| Compound | Space group | Theory | Result |
|---|---|---|---|
| Nb4Mn6NiBe | No. 164 | r²SCAN | unit-cell volume (12 atoms) 168.5 Å³ |
| RaZn2As2 | No. 139 | r²SCAN | volume of the conventional unit cell 239.7 Å³; number of formula units Z 2 |
| Al4BiAs2Sb | R3m | r²SCAN+D4 | unit cell volume (hexagonal axes) 633.3 Å³; number of formula units Z 3 |
| ZrTaNi2Ge4 | No. 99 | r²SCAN | unit-cell volume (Z = 1) 123.3 Å³ |